First-principles data

ScHgCl3 [R-3, rhombohedral] by r2SCAN+rVV10 => formation energy from the elements -1.92 eV atom⁻¹
NbNiSi [P4/nmm] by TM => near-Fermi-level density of states (DOS, window half-width ≈ 0.4 eV) 0.690 states/eV per atom
InMg$_{2}$Sc$_{3}$ [P$\bar{3}$m1], dilute Y impurity by r2SCAN meta-GGA (remark: it replaces Sc; with a chemical potential of -0.1 eV for the replaced atom) => enthalpy of solution from the pure element -0.15 eV
Ba2GaSbO [P21/m], at 600 K by r2SCAN+rVV10 => ω at 50% κ$_{ph}$ accumulation (100 nm grains) 43 1/cm, ω at 90% κ$_{ph}$ accumulation (100 nm grains) 97 1/cm
HfS3 [P21/m], Se on S's site, site 2e at 0.62 0.25 0.83, in the growth that favours it most by r2SCAN+rVV10 with HSE06 band edges => formation energy at the VBM for charge state +1 0.39 eV, formation energy at the VBM for charge state 0 0.14 eV, formation energy at the VBM for charge state -1 2.18 eV, formation energy at the VBM for charge state -2 4.44 eV
Al$_{2}$As$_{4}$BaSr$_{2}$ [C2/m] by r2SCAN+rVV10 => average Bader charge of Ba 1.33 e, average Bader charge of Sr 1.44 e, average Bader charge of Al 1.95 e, average Bader charge of As -2.03 e
CsRhS$_{2}$ [R3m] by PET-OMAD-S (machine-learned potential) => second-order elastic constant C$_{44}$ 30.05 GPa, Hill-averaged Poisson ratio 0.282, v$_{L}$ (polycrystal) 4.474 km s⁻¹, transverse wave speed c$_{T}$ in a polycrystalline solid 2.464 km s⁻¹, Debye temperature Θ$_{D}$ from the average sound velocity 293.7 K
AsCaPd$_{2}$ [Pnma] by r2SCAN meta-GGA => formation energy from the elements -0.87 eV atom⁻¹
AuBa$_{4}$CuMg$_{2}$Sn$_{4}$ [Imm2] by r2SCAN meta-GGA => lowest optical phonon frequency at Γ (imaginary shown as negative) 47.71 1/cm
CoCuSc$_{2}$ [P4/mmm] by r2SCAN meta-GGA => Co quadrupolar coupling magnitude 7.30 MHz, highest-frequency Co NQR line 1.56 MHz, V$_{zz}$(Cu) -2.17 ×10²¹ V/m², copper electric field gradient (EFG) asymmetry parameter 0.00, Cu quadrupolar coupling magnitude 11.5 MHz, highest-frequency Cu NQR line 5.76 MHz
F$_{4}$KTl [P3$_{1}$] by r2SCAN meta-GGA => bulk modulus K 55 GPa
Pt$_{3}$Sr$_{4}$Zn [Pmm2] by r2SCAN meta-GGA => Pt 5d orbital occupancy per atom 9.5, normalized first moment of the occupied Pt 5d projected density of states about E$_{F}$ -2.66 eV, Zn 3d orbital occupancy per atom 10, normalized first moment of the occupied Zn 3d projected density of states about E$_{F}$ -7.51 eV
F$_{6}$FeK$_{2}$Na [Fm$\bar{3}$m] by r2SCAN+U => T$_{CW}$ -4.9 K
Pt2B, (10-11) film, about 10 Å thick, with Au for the outermost Pt by HSE06 hybrid DFT => near-Fermi-level density of states (DOS, window half-width ≈ 0.2 eV) 0.210 states/eV per atom
Ti2S3 [R-3] by DFT-LDA => near-Fermi-level density of states (DOS, window half-width ≈ 0.4 eV) 0.664 states/eV per atom
AuGaIn$_{2}$ [R3m] by r2SCAN meta-GGA => elastic stiffness constant C$_{11}$ 76.1 GPa, elastic stiffness constant C$_{12}$ 49.7 GPa, elastic stiffness constant C$_{13}$ 46.6 GPa, elastic stiffness constant C$_{33}$ 71.7 GPa, elastic stiffness constant C$_{44}$ 7.0 GPa, elastic stiffness constant C$_{14}$ -4.1 GPa
Fe$_{2}$Mo$_{3}$NaO$_{12}$ [P$\bar{1}$] by r2SCAN+U => average electron effective mass 12.00 mₑ
AlBaPt$_{2}$ [R$\bar{3}$m] by r2SCAN meta-GGA => mean atomic volume 23.5 Å³/atom
Pm-3m YMg(100) on P-4m2 InGaP2(100) [zincblende (110)] by r2SCAN+rVV10 => d$_{min}$ (film–substrate) 2.73 Å, interface dipole potential -1.83 eV
O$_{5}$SrTi$_{2}$ [Cmcm], (001) surface, terminated by half a layer of SrO, with O beneath by r2SCAN meta-GGA => surface relaxation Δz of the outer Sr atoms (relative to the slab center, outward positive) 0.01 Å, surface relaxation Δz of the outer O atoms (relative to the slab center, outward positive) -0.15 Å
Sc2Ti2O7 [C2/m] by HSE06 hybrid DFT => theoretical min. direct gap 5.57 eV
Br$_{6}$CdNp [C2/m] by r2SCAN+rVV10 shifted to the HSE06 gap => refractive index n (λ → ∞) 1.99, ion-clamped dielectric constant 3.96, index of refraction at 589 nm 2.07, Δn(λ → ∞) 0.065, Δn(589 nm) 0.084, Abbe number 16
AgCl$_{5}$Fe [C2/c] by HSE06 hybrid DFT => theoretical min. direct gap 0.99 eV
C$_{2}$FeY$_{2}$ [C2/m], -1.5% biaxial strain in the (001) plane by PBEsol+DMFT => max. long-lived d moment (PM state) 0.571 μ_B, max. d-shell μ$_{inst}$ 1.808 μ_B, effective mass enhancement 1.644